Computed values

We ran DFT (LDA) on In4Se3S (space group No. 221) and found that its cell volume is 186.9 Å³, its number of formula units Z is 1 and its volume per atom is 23.36 Å³.
We ran PET-OMat-S (machine-learned potential) on hcp Al (space group No. 194) and found that its unit cell volume is 33.02 Å³ and its number of atoms in the cell is 2.
We ran hybrid DFT (HSE06) on SrZn2Al2 intermetallic (space group No. 69) and found that its unit cell volume (20 atoms) is 417.1 Å³.
We ran DFT (LDA) on MgCd2ZnS4 (space group P3m1) and found that its unit cell volume is 175.2 Å³ and its number of formula units Z is 1.
When GeSi7 (space group R-3m) is calculated with DFT (LDA), the cell volume (hexagonal axes) is 517.0 Å³ and the number of atoms in the cell is 24.
We ran DFT-PBEsol on indium gallium sulfide (InGaS2) (space group No. 31) and found that its cell volume V is 168.8 Å³, its number of formula units Z is 2 and its volume per atom is 21.11 Å³.
When ScIn2Al3N6 (space group P3m1) is calculated with MACE-MPA-0 (machine-learned potential), the cell volume V (12 atoms) is 156.2 Å³.
We ran PET-MAD-S 1.6 (machine-learned potential) on ZnMgSeTe (space group No. 9) and found that its unit cell volume (16 atoms) is 441.2 Å³.